DFT results

With PBEsol, we obtain for TiCoGe [P-62m] (+3.6% equibiaxial strain in (0001)) a strain normal to the (0001) plane of -4.418 %.
With HSE06, we obtain for K3TeO3F3 [R3] (+3% equibiaxial strain in (0001)) a strain normal to the (0001) plane of -3.297 %.
With PBEsol, we obtain for β-sodium disulfide (+3% equibiaxial strain in (0001)) a strain normal to the (0001) plane of -1.306 %.
With r2SCAN, we obtain for TiTaNbMo6 [P312] (-1.5% equibiaxial strain in (0001)) a strain normal to the (0001) plane of 1.894 %.
Calculations on TiVSn2S8 [P-3m1] (-2.4% equibiaxial strain in (0001)) with rVV10 yield a strain normal to the (0001) plane of 1.943 %.